We ran r2SCAN meta-GGA on Co$_{6}$FePt (space group C2/m) and found that its nearest neighbours (Co–Co) is 2.47 Å, its nearest neighbours (Fe–Co) is 2.48 Å and its nearest neighbours (Co–Pt) is 2.56 Å. When AgBrFRb (space group P$\bar{6}$m2) is calculated with r2SCAN+rVV10, the nearest neighbours (Ag–F) is 2.40 Å, the nearest neighbours (Ag–Br) is 2.74 Å and the nearest neighbours (Rb–F) is 2.74 Å. We ran r2SCAN meta-GGA on La2Ru2Ga (space group Cmce) and found that its nearest neighbours (Ru–Ga) is 2.53 Å and its nearest neighbours (La–Ru) is 2.78 Å. We ran r2SCAN meta-GGA on ordered Sr$_{0.5}$Ca$_{0.5}$GaSi (space group P6$_{3}$/mmc) and found that its nearest neighbours (Ga–Si) is 2.44 Å, its nearest neighbours (Ca–Ga) is 3.05 Å and its nearest neighbours (Sr–Si) is 3.25 Å. When BaMnSe$_{3}$ (space group C2/c) is calculated with r2SCAN+rVV10, the nearest neighbours (Mn–Se) is 2.48 Å and the nearest neighbours (Ba–Se) is 3.34 Å. We ran r2SCAN+U on Ba$_{2}$GaO$_{6}$W (space group R$\bar{3}$m) and found that its nearest neighbours (Ga–O) is 1.93 Å, its nearest neighbours (W–O) is 1.97 Å and its nearest neighbours (Ba–O) is 2.74 Å. We ran r2SCAN meta-GGA on F$_{4}$HK$_{5}$ (space group C2/m) and found that its nearest neighbours (K–F) is 2.65 Å and its nearest neighbours (K–H) is 2.72 Å. When Ti2TaPt (space group Ama2) is calculated with r2SCAN meta-GGA, the nearest neighbours (Ti–Ta) is 2.53 Å, the nearest neighbours (Ti–Ti) is 2.53 Å and the nearest neighbours (Ta–Pt) is 2.82 Å. When FNaNb$_{6}$O$_{15}$ (space group Amm2) is calculated with r2SCAN meta-GGA, the nearest neighbours (Nb–O) is 1.88 Å, the nearest neighbours (Nb–F) is 1.95 Å and the nearest neighbours (Na–O) is 2.52 Å. We ran r2SCAN meta-GGA on AgCu$_{5}$Y$_{6}$ (space group Cmmm) and found that its nearest neighbours (Y–Cu) is 2.98 Å and its nearest neighbours (Y–Ag) is 3.05 Å. When Al$_{3}$Co$_{8}$Cr$_{4}$Ge (space group R$\bar{3}$m) is calculated with r2SCAN meta-GGA, the nearest neighbours (Cr–Co) is 2.43 Å, the nearest neighbours (Co–Ge) is 2.44 Å and the nearest neighbours (Co–Al) is 2.45 Å. We ran r2SCAN meta-GGA on B$_{2}$CaF$_{8}$ (space group C2/c) and found that its nearest neighbours (B–F) is 1.40 Å and its nearest neighbours (Ca–F) is 2.31 Å.